{"formula": "lanthanum nickel arsenide La3Ni4As4", "sg": "Immm, No. 71", "xc": "r2SCAN", "energy above the hull (EAH) [meV per atom]": 47, "E_coh [eV atom⁻¹]": 4.85, "electronic DOS g(EF) [per eV per atom]": 0.44, "band value of the electronic specific heat coefficient [mJ/(mol K²)]": 11.4, "mass density [g/cm3]": 7.57}
{"formula": "Cl3F4Mn", "sg": "P-1, No. 2", "xc": "r²SCAN+rVV10", "energy above the hull (EAH) [meV per atom]": 28, "E_coh [eV atom⁻¹]": 3.05, "electronic DOS g(EF) [per eV per atom]": 0.30, "band value of the electronic specific heat coefficient [mJ/(mol K²)]": 5.68, "mass density [g/cm3]": 2.71}
{"formula": "HfZrPd2", "sg": "Amm2", "xc": "r2SCAN", "energy above the hull (EAH) [meV per atom]": 0.0, "E_coh [eV atom⁻¹]": 5.74, "electronic DOS g(EF) [per eV per atom]": 0.53, "band value of the electronic specific heat coefficient [mJ/(mol K²)]": 4.96, "mass density [g/cm3]": 10.69, "formation enthalpy with spin-orbit coupling [eV atom⁻¹]": -0.683}
{"formula": "scandium gallium silicide Sc8Ga2Si", "sg": "C2/m, No. 12", "xc": "r2SCAN", "energy above the hull (EAH) [meV per atom]": 88, "E_coh [eV atom⁻¹]": 4.27, "electronic DOS g(EF) [per eV per atom]": 0.65, "band value of the electronic specific heat coefficient [mJ/(mol K²)]": 16.8, "mass density [g/cm3]": 3.70}
{"formula": "Ag4ZnIn7 intermetallic", "sg": "P-3m1, No. 164", "xc": "r2SCAN", "energy above the hull (EAH) [meV per atom]": 82, "E_coh [eV atom⁻¹]": 2.46, "electronic DOS g(EF) [per eV per atom]": 0.35, "band value of the electronic specific heat coefficient [mJ/(mol K²)]": 9.8, "mass density [g/cm3]": 8.35}
{"formula": "Au3SbTe", "sg": "R3m, No. 160", "xc": "r²SCAN+rVV10", "energy above the hull (EAH) [meV per atom]": 131, "E_coh [eV atom⁻¹]": 3.29, "electronic DOS g(EF) [per eV per atom]": 0.05, "band value of the electronic specific heat coefficient [mJ/(mol K²)]": 0.55, "mass density [g/cm3]": 10.19, "formation enthalpy with spin-orbit coupling [eV atom⁻¹]": 0.088}
{"formula": "lanthanum rhodium zinc phosphide La2Rh4ZnP3", "sg": "P-4m2, No. 115", "xc": "r2SCAN", "energy above the hull (EAH) [meV per atom]": 47, "E_coh [eV atom⁻¹]": 5.24, "electronic DOS g(EF) [per eV per atom]": 0.52, "band value of the electronic specific heat coefficient [mJ/(mol K²)]": 12.3, "mass density [g/cm3]": 8.23}
{"formula": "barium gold bismuth antimonide BaAu2BiSb", "sg": "P2_1/m, No. 11", "xc": "r²SCAN+rVV10", "energy above the hull (EAH) [meV per atom]": 48, "E_coh [eV atom⁻¹]": 3.64, "electronic DOS g(EF) [per eV per atom]": 0.34, "band value of the electronic specific heat coefficient [mJ/(mol K²)]": 4.00, "mass density [g/cm3]": 10.46, "formation enthalpy with spin-orbit coupling [eV atom⁻¹]": -0.586}
{"formula": "TiNi9Sn2 intermetallic", "sg": "P4/mmm, No. 123", "xc": "r2SCAN", "energy above the hull (EAH) [meV per atom]": 4, "E_coh [eV atom⁻¹]": 4.66, "electronic DOS g(EF) [per eV per atom]": 0.39, "band value of the electronic specific heat coefficient [mJ/(mol K²)]": 11.2, "mass density [g/cm3]": 9.27, "formation enthalpy with spin-orbit coupling [eV atom⁻¹]": -0.241}
{"formula": "Ti2ZnIn intermetallic", "sg": "P4/mmm, No. 123", "xc": "r2SCAN", "energy above the hull (EAH) [meV per atom]": 20, "E_coh [eV atom⁻¹]": 3.57, "electronic DOS g(EF) [per eV per atom]": 0.34, "band value of the electronic specific heat coefficient [mJ/(mol K²)]": 3.24, "mass density [g/cm3]": 6.61}
{"formula": "Ba2PtIn", "sg": "Cm", "xc": "r²SCAN+rVV10", "energy above the hull (EAH) [meV per atom]": 106, "E_coh [eV atom⁻¹]": 3.92, "electronic DOS g(EF) [per eV per atom]": 0.85, "band value of the electronic specific heat coefficient [mJ/(mol K²)]": 8.00, "mass density [g/cm3]": 5.96, "formation enthalpy with spin-orbit coupling [eV atom⁻¹]": -0.598}
{"formula": "Zr6CoRh2", "sg": "Amm2", "xc": "r2SCAN", "energy above the hull (EAH) [meV per atom]": 63, "E_coh [eV atom⁻¹]": 5.93, "electronic DOS g(EF) [per eV per atom]": 0.84, "band value of the electronic specific heat coefficient [mJ/(mol K²)]": 17.82, "mass density [g/cm3]": 7.72}
{"formula": "NbWMn4 intermetallic", "sg": "F-43m, No. 216", "xc": "r2SCAN", "energy above the hull (EAH) [meV per atom]": 104, "E_coh [eV atom⁻¹]": 4.47, "electronic DOS g(EF) [per eV per atom]": 1.18, "band value of the electronic specific heat coefficient [mJ/(mol K²)]": 16.74, "mass density [g/cm3]": 9.77, "formation enthalpy with spin-orbit coupling [eV atom⁻¹]": 0.082}
{"formula": "lanthanum gallium antimonide La2GaSb", "sg": "Cmcm, No. 63", "xc": "r²SCAN+rVV10", "energy above the hull (EAH) [meV per atom]": 54, "E_coh [eV atom⁻¹]": 4.62, "electronic DOS g(EF) [per eV per atom]": 0.46, "band value of the electronic specific heat coefficient [mJ/(mol K²)]": 4.32, "mass density [g/cm3]": 6.07, "formation enthalpy with spin-orbit coupling [eV atom⁻¹]": -1.053}
{"formula": "SrCa2Ag2Sn2 intermetallic", "sg": "R-3m, No. 166", "xc": "r2SCAN", "energy above the hull (EAH) [meV per atom]": 30, "E_coh [eV atom⁻¹]": 3.17, "electronic DOS g(EF) [per eV per atom]": 0.13, "band value of the electronic specific heat coefficient [mJ/(mol K²)]": 2.17, "mass density [g/cm3]": 5.15, "formation enthalpy with spin-orbit coupling [eV atom⁻¹]": -0.569}
{"formula": "Y2CoRhGa4", "sg": "Amm2", "xc": "r2SCAN", "energy above the hull (EAH) [meV per atom]": 54, "E_coh [eV atom⁻¹]": 4.39, "electronic DOS g(EF) [per eV per atom]": 0.64, "band value of the electronic specific heat coefficient [mJ/(mol K²)]": 12.16, "mass density [g/cm3]": 7.25}
{"formula": "calcium gadolinium nickel phosphide CaGdNi2P2", "sg": "P6_3/mmc, No. 194", "xc": "r2SCAN", "energy above the hull (EAH) [meV per atom]": 0.0, "E_coh [eV atom⁻¹]": 4.86, "electronic DOS g(EF) [per eV per atom]": 0.34, "band value of the electronic specific heat coefficient [mJ/(mol K²)]": 4.86, "mass density [g/cm3]": 5.96}
{"formula": "Mg4RhCu", "sg": "P4/mmm", "xc": "r2SCAN", "energy above the hull (EAH) [meV per atom]": 40, "E_coh [eV atom⁻¹]": 2.94, "electronic DOS g(EF) [per eV per atom]": 0.27, "band value of the electronic specific heat coefficient [mJ/(mol K²)]": 3.84, "mass density [g/cm3]": 4.26}
{"formula": "Sc5Pd2Al4 intermetallic", "sg": "Pbam, No. 55", "xc": "r2SCAN", "energy above the hull (EAH) [meV per atom]": 3, "E_coh [eV atom⁻¹]": 4.57, "electronic DOS g(EF) [per eV per atom]": 0.60, "band value of the electronic specific heat coefficient [mJ/(mol K²)]": 15.5, "mass density [g/cm3]": 4.37}
{"formula": "TiTe3", "sg": "Cmcm", "xc": "r²SCAN+rVV10", "energy above the hull (EAH) [meV per atom]": 45, "E_coh [eV atom⁻¹]": 3.68, "electronic DOS g(EF) [per eV per atom]": 0.29, "band value of the electronic specific heat coefficient [mJ/(mol K²)]": 2.76, "mass density [g/cm3]": 6.47, "formation enthalpy with spin-orbit coupling [eV atom⁻¹]": -0.574}
{"formula": "TiNb5 intermetallic", "sg": "Cmmm, No. 65", "xc": "r2SCAN", "energy above the hull (EAH) [meV per atom]": 20, "E_coh [eV atom⁻¹]": 6.12, "electronic DOS g(EF) [per eV per atom]": 1.47, "band value of the electronic specific heat coefficient [mJ/(mol K²)]": 20.82, "mass density [g/cm3]": 7.94}
{"formula": "Ca3Mg2Au4 intermetallic", "sg": "C2/m, No. 12", "xc": "r2SCAN", "energy above the hull (EAH) [meV per atom]": 35, "E_coh [eV atom⁻¹]": 3.31, "electronic DOS g(EF) [per eV per atom]": 0.50, "band value of the electronic specific heat coefficient [mJ/(mol K²)]": 10.53, "mass density [g/cm3]": 7.46, "formation enthalpy with spin-orbit coupling [eV atom⁻¹]": -0.726}
{"formula": "Sr2CoIrSi2", "sg": "P-4m2", "xc": "r²SCAN+rVV10", "energy above the hull (EAH) [meV per atom]": 10, "E_coh [eV atom⁻¹]": 4.96, "electronic DOS g(EF) [per eV per atom]": 0.46, "band value of the electronic specific heat coefficient [mJ/(mol K²)]": 6.54, "mass density [g/cm3]": 5.69, "formation enthalpy with spin-orbit coupling [eV atom⁻¹]": -0.604}
{"formula": "Mg2Co5GeB2", "sg": "P4/mbm", "xc": "r2SCAN", "energy above the hull (EAH) [meV per atom]": 25, "E_coh [eV atom⁻¹]": 4.53, "electronic DOS g(EF) [per eV per atom]": 0.26, "band value of the electronic specific heat coefficient [mJ/(mol K²)]": 6.1, "mass density [g/cm3]": 6.89}